DFT results

r²SCAN predicts that YPd2Ga3 (P6/mmm) has a K_0 of 124 GPa. r2SCAN with HSE06 band edges predicts that a N interstitial (N_i) in LiBeN (P21/c) (in the growth environment that most promotes this defect) has a formation energy at the VBM for charge state +3 of 3.41 eV, a formation energy at the VBM for charge state +2 of 2.44 eV, a formation energy at the VBM for charge state +1 of 2.60 eV, a formation energy at the VBM for charge state 0 of 3.69 eV, a formation energy at the VBM for charge state -1 of 5.69 eV and a formation energy at the VBM for charge state -2 of 9.49 eV. r2SCAN+rVV10 predicts that Cs4SrSn3Br12 (Im-3m) has an E_hull of 28 meV atom⁻¹, a cohesive energy (E_coh) of 3.23 eV per atom, a density of 4.07 g/cm³ and an energy of formation including the spin-orbit interaction of -1.559 eV per atom. r²SCAN gives Mg2Co2Ge (P4/mbm) a largest on-site spin moment (sphere-integrated) of 1.31 μ_B and a stabilization energy of the best altermagnetic state over the best competing magnetic state of -24 meV per magnetic atom. r²SCAN predicts that La4Ag3Ga (P4/mmm) has a La 5d orbital occupancy per atom of 2.2, an E_F-referenced center of mass of the occupied La 5d partial DOS of -1.77 eV, a La 4f orbital occupancy per atom of 0.1, an E_F-referenced center of mass of the occupied La 4f partial DOS of -1.36 eV, an Ag 4d orbital occupancy per atom of 9.7 and an E_F-referenced center of mass of the occupied Ag 4d partial DOS of -5.05 eV. r²SCAN predicts that CdGaBiSe (R3m) has a lowest Γ-point phonon frequency excluding acoustic modes (imaginary reported as negative) of 34.25 cm⁻¹. r²SCAN gives PbTiO4 (I41md) a position of the strongest Raman peak of 380 cm⁻¹, a percent area of the most intense Raman band of 33, a scattering efficiency of the most intense Raman band of 1300 ×10⁻⁹ per cm per sr, a sum of the scattering efficiencies of all Raman lines of 4000 ×10⁻⁹ per cm per sr and a Tr(ε_∞)/3 of 6.63. r2SCAN+rVV10 shifted to the HSE06 gap predicts that DyErCl6 (C2) (remark: 4f levels left out) has a photon energy at which the direct absorption coefficient reaches 1 μm⁻¹ of 6.36 eV, a calculated onset–gap separation (E_onset − E_gap) of 0.36 eV, a photon energy at which the direct absorption coefficient reaches 10 μm⁻¹ of 6.57 eV, a direct absorption coefficient at 589 nm of 0.00 per μm and an ideal solar cell efficiency for a 0.5 μm thick absorber with direct absorption only of 0.0 %. r²SCAN gives Sc3IrZn (Cmcm) a K_0 of 94 GPa. SOGGA predicts that Ge5Si (I-4m2) (biaxially strained by +0.8% in the (001) plane) has a total energy per atom referenced to zero strain of 1.060 meV atom⁻¹ and a mean in-plane stress σ_∥ (positive = tensile) of 1.062 GPa. r²SCAN predicts that a neutral missing Ba atom (Va_Ba) in BaVS3 (Cc) (under barium-rich conditions) has a ΔE_f of 6.23 eV. r²SCAN predicts that LaAsP4 (P21/m) has a root-mean-square displacement of La along one axis at 0 K of 0.038 Å, a root-mean-square displacement of As along one axis at 0 K of 0.045 Å and a root-mean-square displacement of P along one axis at 0 K of 0.051 Å.